DFT results

orthorhombic LaCuZn3 (Cmcm) was studied in r2SCAN, where its absorption cross section per unit volume of a small sphere in water from 400 to 700 nm equals 23 μm²/μm³ and its absorption cross section per unit volume of a small sphere in water from 700 to 1350 nm equals 4.1 μm²/μm³.
Within r2SCAN+U, trigonal MnAs2O6 (P-31m) is found to have a bulk modulus B of 153 GPa.